Formula, Symmetry, Method, Remark, Total spin moment [μB/formula unit]
TcAs, P-62c, DFT (r2SCAN), -, 0.00
FeCo, No. 227, DFT-PBEsol, -, 4.16
Ru2CaSrO6, No. 121, DFT (r2SCAN), another spin order may be lower, 4.01
SnCo2Fe2Mn2Si, No. 115, DFT (r2SCAN), another spin order may be lower, 13.25
BiTlCl2F2, No. 166, DFT (r2SCAN), -, 0.00
Ag4HgP12, P21/c, DFT (r2SCAN), -, 0.00
WRuCoPd, Pmmm, DFT-PBEsol, another spin order may be lower, 0.71
YTlTe2, No. 166, r2SCAN+rVV10, -, 0.00